Simulation summary

NiPdSr2As4 in Amm2 was studied in HISS, where its DOS near EF (about ±0.2 eV) equals 0.289 states/eV per atom. Within r²SCAN, Ga6Y5 in Cmmm is found to have a bare plasma frequency ωpl of 2.76 eV, a Fermi velocity vF (rms) of 3.74 ×10⁵ m/s, a ρλ of 25.5 ×10⁻¹⁶ Ω m², a minimum plasma energy ħω_p of 1.72 eV, a maximum Drude plasma frequency of 3.45 eV and a ρλ product along the best axis of 16.3 ×10⁻¹⁶ Ω m².